Within SevenNet-l3i5 (machine-learned potential), Rb2InGaAs2O [P1, no. 1] is found to have a unit-cell volume of 194.5 Å³ and a number of atoms in the cell of 7.

CdSnSeTe [P-6m2, no. 187] was studied in r²SCAN+D3(BJ), where its unit-cell volume equals 289.2 Å³ and its number of formula units Z equals 2.

Within DFT-PBEsol, La6MoS12 [R-3] is found to have a unit-cell volume (hexagonal axes) of 1448 Å³ and a number of atoms in the cell of 57.

Fe2AlGe [P4/mmm, no. 123] was studied in DFT-r2SCAN, where its unit-cell volume equals 45.49 Å³, its number of atoms in the cell equals 4 and its volume per atom equals 11.37 Å³.

Within r²SCAN+U, KNiAsF6 [P3] is found to have a unit-cell volume of 140.2 Å³ and a number of atoms in the cell of 9.

Ti3CoNi2 [Immm, no. 71] was studied in MACE-MPA-0 (machine-learned potential), where its unit-cell volume equals 165.3 Å³ and its number of formula units Z equals 2.

W7Ru [C2/m, no. 12] was studied in DFT-HSE06, where its unit-cell volume (16 atoms) equals 248.8 Å³.

Within DFT-PBEsol, ScNi3PtAu [R3m, no. 160] is found to have a unit-cell volume (hexagonal axes, Z = 3) of 246.9 Å³.

Within DFT-r2SCAN, Ba3AgGa4 [Pmmn, no. 59] is found to have a unit-cell volume of 485.9 Å³ and a number of atoms in the cell of 16.

Within DFT-PBEsol, Ti6In2N [Fm-3m] is found to have a unit-cell volume (36 atoms) of 565.4 Å³.

Within SevenNet-l3i5 (machine-learned potential), PbMgSSe [R3m] is found to have a unit-cell volume (hexagonal axes) of 288.6 Å³ and a number of atoms in the cell of 12.

Within DFT-HSE06, Zn4BiTeSBr [I-4m2, no. 119] is found to have a unit-cell volume of 379.8 Å³ and a number of atoms in the cell of 16.

Within rev-vdW-DF2, MoSn2S6 [P-31m, no. 162] is found to have a unit-cell volume (Z = 1) of 195.0 Å³ and a volume per atom of 21.67 Å³.

Within DFT-PBEsol, zincblende scandium nitride is found to have a unit-cell volume of 113.5 Å³ and a number of formula units Z of 4.

Pb4CdSe2Te3 [Cm, no. 8] was studied in PET-OMat-S (machine-learned potential), where its unit-cell volume equals 636.4 Å³, its number of atoms in the cell equals 20 and its volume per atom equals 31.82 Å³.

Within DFT-PBEsol, In2Ga3As3Sb2 [R3m, no. 160] is found to have a unit-cell volume (hexagonal axes) of 817.5 Å³ and a number of formula units Z of 3.

Within HSEsol, La3CuGeSe7 [P63, no. 173] is found to have a unit-cell volume of 598.6 Å³ and a number of formula units Z of 2.

ZrIrSn [P-62c, no. 190] was studied in DFT-r2SCAN, where its unit-cell volume (Z = 6) equals 345.8 Å³ and its volume per atom equals 19.21 Å³.

Within DFT-PBEsol, Hf5C4N [C2/m, no. 12] is found to have a unit-cell volume of 241.6 Å³ and a number of formula units Z of 2.

Within DFT-HSE06, ScWV4 [F-43m, no. 216] is found to have a unit-cell volume (24 atoms) of 355.8 Å³.

Within DFT-PBEsol, Ti4Ru [I4/m, no. 87] is found to have a unit-cell volume of 155.3 Å³ and a number of atoms in the cell of 10.

Within PET-OMat-S (machine-learned potential), rutile tin dioxide [P42/mnm, no. 136] is found to have a unit-cell volume of 75.76 Å³ and a number of atoms in the cell of 6.

Within MACE-MPA-0 (machine-learned potential), Au4AgCuAl2 [R-3m, no. 166] is found to have a unit-cell volume (hexagonal axes, 24 atoms) of 393.4 Å³ and a volume per atom of 16.39 Å³.

Be2Zn3Se5 [R3m, no. 160] was studied in DFT-PBEsol, where its unit-cell volume (hexagonal axes, Z = 3) equals 604.9 Å³.

LiSrIn3P4 [P-43m, no. 215] was studied in PBE+D3, where its unit-cell volume equals 238.8 Å³, its number of atoms in the cell equals 9 and its volume per atom equals 26.53 Å³.

CaSrSn2O6 [P4/mmm] was studied in DFT-PBEsol, where its unit-cell volume equals 131.8 Å³ and its number of atoms in the cell equals 10.

Within PET-OMat-S (machine-learned potential), CsInCl3 [P63/mmc] is found to have a unit-cell volume (10 atoms) of 349.6 Å³.

Within DFT-PBEsol, FePt2Ni6 [C2/m, no. 12] is found to have a unit-cell volume (18 atoms) of 209.6 Å³ and a volume per atom of 11.64 Å³.

Mg6Zr2C [P-3m1] was studied in DFT-r2SCAN, where its unit-cell volume (18 atoms) equals 381.1 Å³.

LiBe2CrO4 [R3m] was studied in r²SCAN+U, where its unit-cell volume (hexagonal axes) equals 187.2 Å³ and its number of atoms in the cell equals 24.

Within DFT-PBEsol, CrTi15N16 [Im-3m, no. 229] is found to have a unit-cell volume (Z = 2) of 590.7 Å³.

SrGaGe [Imm2] was studied in DFT-r2SCAN, where its unit-cell volume equals 298.3 Å³, its number of formula units Z equals 4 and its volume per atom equals 24.86 Å³.